Formula; Space group; Functional; Atomic volume [Å^3/atom]
B2 C1 Co2 La1; I4/mmm, tetragonal; r²SCAN+rVV10; 12
Cs1 Ge1 I4 Tl1; I4mm, tetragonal; r²SCAN+rVV10; 43
Br1 F2 Na1; P63/mmc, hexagonal; LDA; 17
Al3 Mo1 Zr4; I4/mmm, tetragonal; r2SCAN; 19